We ran r2SCAN on KTaS3 [R3c] and found that its unit cell volume (hexagonal axes) is 694.7 Å³, its number of formula units Z is 6 and its volume per atom is 23.16 Å³.
When LiPt4 [P63/mmc] is calculated with r2SCAN, the unit-cell volume (Z = 4) is 418.8 Å³ and the volume per atom is 20.94 Å³.
We ran r2SCAN+rVV10 on MgHfO3 [R3c] and found that its cell volume V (hexagonal axes, Z = 6) is 338.1 Å³.
We ran PBEsol on W [Im-3m] and found that its unit cell volume (2 atoms) is 31.45 Å³.
We ran r2SCAN on YFeCo3B [P6/mmm] and found that its volume of the conventional unit cell (12 atoms) is 151.0 Å³.
When MoCo4Al5 [P4/mmm] is calculated with r2SCAN+SOC, the unit cell volume (Z = 1) is 120.1 Å³.
We ran r2SCAN on CuZn2RhO4 [R-3m] and found that its unit cell volume (hexagonal axes, 24 atoms) is 283.4 Å³.
When LaO2 [I41/amd] is calculated with PBEsol, the cell volume V (Z = 4) is 241.0 Å³.
When Sc6ZnS2 [P-62c] is calculated with PET-OMat-S (machine-learned potential), the cell volume V is 345.3 Å³, the number of atoms in the cell is 18 and the volume per atom is 19.18 Å³.
We ran HSE06 on CrAg3 [I4/mmm] and found that its cell volume V (Z = 2) is 140.4 Å³.
When NaCuC2 [P4/mmm] is calculated with HSE06, the unit cell volume is 71.35 Å³ and the number of atoms in the cell is 4.
We ran r2SCAN on MgAg3Au2 [R32] and found that its unit cell volume (hexagonal axes, Z = 3) is 312.7 Å³ and its volume per atom is 17.37 Å³.
We ran PBEsol on GaAlSb2 [R-3m] and found that its cell volume V (hexagonal axes, 12 atoms) is 278.8 Å³.
When CeCo3B2 [P6/mmm] is calculated with SOGGA, the cell volume V is 63.34 Å³ and the number of atoms in the cell is 6.
When Mo3WSe8 [Imm2] is calculated with r2SCAN+rVV10, the cell volume is 498.1 Å³, the number of formula units Z is 2 and the volume per atom is 20.75 Å³.
We ran r2SCAN+rVV10 on Cu2Se [C2/m] and found that its conventional cell volume (Z = 4) is 197.3 Å³.